Simulation summary

Compound, Symmetry, System, Functional, Result
hexagonal Pt3NaB, P6/mmm, -, PBEsol+SOC, plasma energy 5.1 eV; root mean square Fermi speed 0.70 ×10⁶ m/s; states of both spins at Fermi level 0.30 per eV per atom; electron phonon coupling lambda 0.22; transport electron phonon coupling 0.22; phonon energy below which half of the transport coupling lies 11 meV
orthorhombic SnCa3H2, Cmcm, 600 K, r2SCAN, median free path (heat carriers) 7.7 nm; median speed (heat carriers) 2.4 km/s; median lifetime (heat carriers) 3.2 ps